Calculated properties

- Pt2CuIn4 [R-3m]: r²SCAN first-neighbor distance r(Pt–Cu) 2.56 angstrom, first-neighbor distance r(Pt–In) 2.71 angstrom
- orthorhombic AuGd2Rh [Amm2, #38]: r²SCAN ρλ along the worst axis 21.2 ×10⁻¹⁶ Ω m², spin polarisation of the current -5 %
- NiAs-type PtSn [P63/mmc, #194], (10-10)-oriented surface, Sn-terminated, with 2 Pt beneath: r²SCAN γ_surf 1.03 J m-2
- monoclinic AgAuPt2 [P2/m, #10], +2% isotropic strain within the (001) plane: HISS density of states N(E) averaged over approximately EF ± 0.2 eV 0.332 states/eV per atom, average vF 8.601 10⁵ m/s, average in-plane stress (tensile positive) 5.938 GPa
- lithium niobate-type GeO3Zn, Zn-on-Ge antisite defect (Zn_Ge), growth conditions giving the lowest defect formation energy: r2SCAN with HSE06 band edges (remark: further charges may be stable) formation energy for EF in the middle of the band gap 2.30 eV
- hexagonal B2Ga3Ir6Sn2 [P-62m, #189]: r²SCAN ε2^inter(0.5 eV) 35, ε2^inter(0.75 eV) 41, ε2^inter(1 eV) 37, ε2^inter(1.25 eV) 34, ε2^inter(1.5 eV) 19, ε2^inter(2 eV) 16
- Zr2TiSe6 [P-31m]: r2SCAN+rVV10 lattice parameter a 6.441 angstrom, unit cell dimension c 6.150 angstrom, calculated density 5.292 g/cc, ⟨dNN⟩ 2.606 angstrom
- CrB-type SiY: r2SCAN0 formation energy per atom -0.91 eV atom⁻¹; vs experiment: formation enthalpy -135 kJ/mol (298 K)
- wurtzite OZn, pair made of an In dopant on a Zn site and an In dopant on a Zn site (In_Zn–In_Zn): HSE06 E_bind for (In_Zn–In_Zn)^{+2} formed from In_Zn^{+1} + In_Zn^{+1} (energy cost of separating the pair) -0.50 eV
- hexagonal Rh6Sb4Sr [P-6m2, #187]: r²SCAN plasma energy ħω_p 3.07 eV, r.m.s. Fermi speed 3.65 ×10⁵ m/s, ρλ 20.7 ×10⁻¹⁶ Ω m², minimum unscreened plasma frequency 3.01 eV, maximum Drude plasma frequency 3.17 eV, best-axis ρλ 19.0 ×10⁻¹⁶ Ω m²
- orthorhombic MnNa2Te2 [Ibam, #72]: r²SCAN MFA critical temperature Tc 747 K, Weiss constant θ -775 K
- trigonal AlAsBiO6 [P-31c, #163], electrons: r2SCAN + SOC (remark: The undoped crystal's own electrons and holes change the coefficient by 10 μV/K or more up to 10²¹ per cm³ at 300 K, up to 10²¹ at 600 K and up to 10²¹ at 900 K, and the second set's often at heavier doping and lower temperature too. Those values, of which some even have their sign reversed, hang on the overlap, and on giving electrons and holes the same relaxation time. r2SCAN can close a real gap. HSE06 gives these bands no gap) (S²σ/τ)_max at room temperature 8.1 ×10¹⁰ W/(m K² s), (S²σ/τ)_max at T = 600 K 0.59 ×10¹⁰ W/(m K² s)
- tetragonal Al2AsY5 [I4/mcm, #140]: r²SCAN electron count per formula unit in the interstitial region 0.10
- Li2TlICl2 [I-42m]: HISS hole effective mass (harmonic mean over directions) 1.116 m0, frequency of the highest optical mode at Γ in the computed cell 392.3 cm⁻¹, mixing enthalpy with respect to P-4m2 Li2TlI3 and P-4m2 Li2TlCl3 -1.553 meV per atom
- orthorhombic Br5ClCs2V [Fmm2, #42]: r2SCAN+U+rVV10 hull distance 8 meV per atom, calculated density 4.30 g/cc
- CHfNbSn, (10-10) film, roughly 8 Å in thickness, outermost Sn sites occupied by Al: HSE06 calculated energy band gap 0.00 eV
- orthorhombic Ba2SiO4 [Pnma], Cl on O's site, site 4c at 0.19 0.25 0.43: r2SCAN with HSE06 band edges (remark: further charges may be stable) emission FWHM at room temperature for hole capture in charge state -1 0.76 eV
- tetragonal ordered ScMg0.75Zn0.25 [P4/mmm, #123]: r²SCAN elastic stiffness constant C11 82.6 GPa, elastic stiffness constant C12 43.2 GPa, elastic stiffness constant C13 49.8 GPa, elastic stiffness constant C33 61.9 GPa, elastic stiffness constant C44 63.2 GPa, elastic stiffness constant C66 50.0 GPa
- orthorhombic Nd3SiTe2 [Immm, #71]: r2SCAN+rVV10 atomic volume 30.7 Å^3/atom
- C4H6PtS6 [P21/c]: r2SCAN+rVV10 DOS effective mass md* of the conduction band 2.6 m0, effective density of states in the conduction band at room temperature 1.1e+20 per cm³, splitting between the lowest and second-lowest conduction bands 0.00 eV, valence-band hole effective mass 2.2 m0, mdh* 3.1 m0, Nv at room temperature 1.4e+20 per cm³
- NaCl-type SeYb: r2SCAN+rVV10 L* (CIELAB colour) 47, color coordinate a* 6, b* (CIELAB color) 0.00, metric chroma C*ab 6
- amorphous silicon scandium titanium oxynitride (Sc/(Si+Sc+Ti) = 0.3, Ti/(Si+Sc+Ti) = 0.07, N/(N+O) = 0.38): HSE06 (remark: a learned potential made the glass) calculated bandgap energy with band tails included 3.398 eV
- La3AgGeSe7 [P63]: r2SCAN+rVV10 hull distance 0.0 meV per atom, E_coh per atom 4.87 eV atom⁻¹, calculated density 6.14 g/cc
- Sr8Mn3RuO16 [I4/mmm]: r2SCAN+U magnetization M 0.00 μB/atom
- SrIn2O4 [Pnma]: r²SCAN a-axis thermal pressure coefficient at room temperature 4.1 MPa/K, thermal pressure slope ∂Pth/∂T along b at room temperature 4.0 MPa/K, c-axis thermal pressure coefficient at room temperature 3.8 MPa/K
- hexagonal In3PdRu2Sc3 [P-62m, #189]: r²SCAN magnitude of e²qQ/h at the Ru site 64.0 MHz, highest NQR transition frequency for Ru 19.2 MHz, electric field gradient Vzz at Pd 5.92 ×10²¹ V/m², asymmetry parameter of the electric field gradient at Pd 0.00, magnitude of e²qQ/h at the Pd site 94.5 MHz, highest NQR transition frequency for Pd 28.4 MHz
- film of CrB2 on α-Ga2O3(0001): r2SCAN with HSE06 band edges (remark: this method failed its lab check) n-SBH 0.74 eV, p-SBH 3.88 eV
- monoclinic AgF6PdZn [C2/c, #15]: r²SCAN phonon cutoff frequency 530 cm⁻¹, highest Γ-point LO phonon wavenumber 523 cm⁻¹, average phonon frequency 234 cm⁻¹, Debye temperature θD from the average phonon frequency 449 K, largest gap in the phonon spectrum 52 cm⁻¹, vibrational zero-point energy 43.5 meV per atom
- Pb2Fe2OS2F2 [I4/mmm], -1% biaxial strain in the (001) plane: GGA-PBEsol wavenumber of the lowest-lying optical phonon at the Brillouin zone centre (negative if imaginary) 47.16 cm⁻¹
- rhombohedral Ge2Mg3O8Zn [R-3m, #166]: HSE06 calculated energy band gap 4.45 eV
- 2H-WS2 [P63/mmc], C on S's site: DD-RSH-CAM (remark: further charges may be stable) zero-phonon line (ZPL) for electron capture at q = 0 0.86 eV, Franck–Condon relaxation energy on electron trapping by the 0 charge state 0.08 eV, average vibrational quantum for electron capture by a centre of charge 0 67 meV, lower bound on the HR factor for electron capture at charge 0 1.3, classical ΔEb for nonradiative electron capture at charge 0 1.75 eV, emission maximum assuming radiative electron capture by a center of charge 0 0.77 eV
- TlTaS3 [Pnma]: HSE06 with spin-orbit coupling where it matters, at 300 K m*_DOS,h (HSE06) 1.37 m0